monoclinic Rb₂LaLuTe₄ (P2/m, #10) by DFT-r2SCAN -> volume of the unit cell 311.4 Å³, number of atoms in the cell 8
monoclinic CsNaVCl₆ (C2, #5) by r2SCAN+U+rVV10 -> volume of the unit cell (Z = 2) 576.7 Å³
triclinic Ag₅Au₃O₈ (P1̄, #2) by DFT-PBEsol (remark: doubtful: it relaxed to a cell whose proportions differ from the given one's by over 8%) -> volume of the unit cell (Z = 1) 239.0 Å³
cubic Ta₃Ru (Pm3̄n, #223) by LAK -> volume of the unit cell (8 atoms) 140.9 Å³
orthorhombic Ti₄N (Cmmm, #65) by DFT-r2SCAN -> volume of the unit cell (Z = 2) 145.8 Å³
orthorhombic Hg₄MgSe₄Te (Imm2, #44) by DFT-r2SCAN -> volume of the unit cell 603.4 Å³, number of formula units Z 2, volume per atom 30.17 Å³
hexagonal TaW₃S₈ (P6̄m2, #187) by PBE+D3(BJ) -> volume of the unit cell (12 atoms) 212.6 Å³
monoclinic Sc₂InGaN₄ (P2/m, #10) by PET-OMat-S (machine-learned potential) -> volume of the unit cell (8 atoms) 92.05 Å³
NaAuSe (Pnma) by r2SCAN+rVV10 -> volume of the unit cell (12 atoms) 286.6 Å³
trigonal Pb₃SiC₂ (P3m1, #156) by r2SCAN+rVV10 -> volume of the unit cell (6 atoms) 121.9 Å³
wolframite-type MgWO₄ (P2/c, #13) by DFT-r2SCAN -> volume of the unit cell (12 atoms) 131.3 Å³
rhombohedral KYIn₂I₆ (R3, #146) by DFT-r2SCAN -> volume of the unit cell (hexagonal axes) 1402 Å³, number of formula units Z 3
rhombohedral V₂IrC (R3m, #160) by DFT-PBEsol -> volume of the unit cell (hexagonal axes, Z = 3) 134.4 Å³
tetragonal W₂V₂Ge₃Si₅ (P4mm, #99) by SevenNet-l3i5 (machine-learned potential) -> volume of the unit cell (12 atoms) 165.7 Å³, volume per atom 13.80 Å³
Ag2CdGeS4 (Pna21) by DFT-HSE06 -> volume of the unit cell 746.9 Å³, number of atoms in the cell 32
cubic CoAuAl₂ (Fm3̄m, #225) by DFT-PBE -> volume of the unit cell (Z = 4) 225.3 Å³
Sn4SSe2Te (C2/m) by optB88-vdW -> volume of the unit cell (16 atoms) 470.9 Å³
orthorhombic IrPTe (Pca2₁, #29) by DFT-r2SCAN -> volume of the unit cell (12 atoms) 224.0 Å³
orthorhombic CaGaSi₃ (Fmm2, #42) by DFT-PBE -> volume of the unit cell (Z = 4) 386.8 Å³
normal spinel Fe₂TiO₄ by DFT-PBEsol -> volume of the unit cell (56 atoms) 591.4 Å³
MoReS2Se2 (P3m1) by PBE+D3(BJ) -> volume of the unit cell (Z = 2) 220.7 Å³
monoclinic ScRh₆C₂S₂ (Pm, #6) by DFT-PBEsol -> volume of the unit cell 143.5 Å³, number of atoms in the cell 11
orthorhombic TaW₂MoP₄ (Amm2, #38) by PET-MAD-S 1.6 (machine-learned potential) -> volume of the unit cell (16 atoms) 236.8 Å³
orthorhombic LaHfPt₂ (Amm2, #38) by DFT (LDA) -> volume of the unit cell 164.8 Å³, number of formula units Z 2